Calculated properties

According to r2SCAN + SOC, electrons in AgBaLaS$_3$ [Cmcm, No. 63] has a Seebeck coefficient at 600 K (doping 1e+18 per cm³) of -566 μV/K, a Seebeck coefficient at 600 K (doping 1e+19 per cm³) of -369 μV/K, a Seebeck coefficient at 600 K (doping 1e+20 per cm³) of -182 μV/K and a Seebeck coefficient at 600 K (doping 1e+21 per cm³) of -53 μV/K.
At the HSE06 + SOC level, electrons in H$_{10}$Mg$_3$Sr$_2$ [C2/m, No. 12] shows a Seebeck coefficient at 600 K (doping 1e+18 per cm³) of -591 μV/K, a Seebeck coefficient at 600 K (doping 1e+19 per cm³) of -393 μV/K, a Seebeck coefficient at 600 K (doping 1e+20 per cm³) of -200 μV/K and a Seebeck coefficient at 600 K (doping 1e+21 per cm³) of -63 μV/K.
At the r2SCAN + SOC level, holes in Ba$_2$CaOSb$_2$Sr [Immm, No. 71] (remark: The undoped crystal's own electrons and holes change the coefficient by 10 μV/K or more up to 10¹⁹ per cm³ at 900 K, and the second set's often at heavier doping and lower temperature too. Those values hang on the gap, and on giving electrons and holes the same relaxation time. r2SCAN usually makes a gap too narrow. HSE06 gives these bands a gap of 0.76 eV) shows a Seebeck coefficient at 600 K (doping 1e+18 per cm³) of 465 μV/K, a Seebeck coefficient at 600 K (doping 1e+19 per cm³) of 280 μV/K, a Seebeck coefficient at 600 K (doping 1e+20 per cm³) of 107 μV/K and a Seebeck coefficient at 600 K (doping 1e+21 per cm³) of 42 μV/K.
At the r2SCAN + SOC level, holes in Pb$_2$Te$_3$ [C2/c, No. 15] (remark: The undoped crystal's own electrons and holes change the coefficient by 10 μV/K or more up to 10¹⁸ per cm³ at 300 K, up to 10¹⁹ at 600 K and up to 10²⁰ at 900 K, and the second set's often at heavier doping and lower temperature too. Those values hang on the gap, and on giving electrons and holes the same relaxation time. r2SCAN usually makes a gap too narrow. HSE06 gives these bands a gap of 0.42 eV) shows a Seebeck coefficient at 600 K (doping 1e+18 per cm³) of 24 μV/K, a Seebeck coefficient at 600 K (doping 1e+19 per cm³) of 257 μV/K, a Seebeck coefficient at 600 K (doping 1e+20 per cm³) of 222 μV/K and a Seebeck coefficient at 600 K (doping 1e+21 per cm³) of 76 μV/K.
According to r2SCAN + SOC, electrons in BaCa$_2$MgO$_8$Si$_2$ [P$\bar{3}$m1, No. 164] has a Seebeck coefficient at 600 K (doping 1e+18 per cm³) of -483 μV/K, a Seebeck coefficient at 600 K (doping 1e+19 per cm³) of -288 μV/K and a Seebeck coefficient at 600 K (doping 1e+20 per cm³) of -118 μV/K.
At the r2SCAN + SOC level, holes in BiGaCl4 [C2/c] shows a Seebeck coefficient at 600 K (doping 1e+18 per cm³) of 747 μV/K, a Seebeck coefficient at 600 K (doping 1e+19 per cm³) of 549 μV/K, a Seebeck coefficient at 600 K (doping 1e+20 per cm³) of 351 μV/K and a Seebeck coefficient at 600 K (doping 1e+21 per cm³) of 158 μV/K.
At the r2SCAN + SOC level, electrons in Bi$_2$Ni$_4$Sb$_2$Zr$_3$ [I$\bar{4}$2m, No. 121] (remark: The undoped crystal's own electrons and holes change the coefficient by 10 μV/K or more up to 10¹⁸ per cm³ at 600 K and up to 10¹⁹ at 900 K, and the second set's often at heavier doping and lower temperature too. Those values hang on the gap, and on giving electrons and holes the same relaxation time. HSE06 gives these bands a gap of 0.59 eV) shows a Seebeck coefficient at 600 K (doping 1e+18 per cm³) of -411 μV/K, a Seebeck coefficient at 600 K (doping 1e+19 per cm³) of -457 μV/K, a Seebeck coefficient at 600 K (doping 1e+20 per cm³) of -271 μV/K and a Seebeck coefficient at 600 K (doping 1e+21 per cm³) of -112 μV/K.
At the HSE06 + SOC level, electrons in HgMgSe$_2$ [R3m, No. 160] shows a Seebeck coefficient at 600 K (doping 1e+18 per cm³) of -297 μV/K and a Seebeck coefficient at 600 K (doping 1e+19 per cm³) of -127 μV/K.
According to HSE06 + SOC, electrons in BiSF [Pnma] has a Seebeck coefficient at 600 K (doping 1e+18 per cm³) of -644 μV/K, a Seebeck coefficient at 600 K (doping 1e+19 per cm³) of -446 μV/K, a Seebeck coefficient at 600 K (doping 1e+20 per cm³) of -250 μV/K and a Seebeck coefficient at 600 K (doping 1e+21 per cm³) of -79 μV/K.
According to HSE06 + SOC, holes in Au$_2$BaS$_4$Si [I222, No. 23] has a Seebeck coefficient at 600 K (doping 1e+18 per cm³) of 497 μV/K, a Seebeck coefficient at 600 K (doping 1e+19 per cm³) of 301 μV/K and a Seebeck coefficient at 600 K (doping 1e+20 per cm³) of 125 μV/K.
According to HSE06 + SOC, holes in bismuth oxysulfide [Pnnm, No. 58] has a Seebeck coefficient at 600 K (doping 1e+18 per cm³) of 714 μV/K, a Seebeck coefficient at 600 K (doping 1e+19 per cm³) of 516 μV/K, a Seebeck coefficient at 600 K (doping 1e+20 per cm³) of 324 μV/K and a Seebeck coefficient at 600 K (doping 1e+21 per cm³) of 179 μV/K.
At the r2SCAN + SOC level, electrons in Ag2SiP2 [I-42d] (remark: The undoped crystal's own electrons and holes change the coefficient by 10 μV/K or more up to 10¹⁸ per cm³ at 600 K and up to 10¹⁹ at 900 K, and the second set's often at heavier doping and lower temperature too. Those values hang on the gap, and on giving electrons and holes the same relaxation time. r2SCAN usually makes a gap too narrow. HSE06 gives these bands a gap of 0.62 eV) shows a Seebeck coefficient at 600 K (doping 1e+18 per cm³) of -324 μV/K, a Seebeck coefficient at 600 K (doping 1e+19 per cm³) of -234 μV/K and a Seebeck coefficient at 600 K (doping 1e+20 per cm³) of -74 μV/K.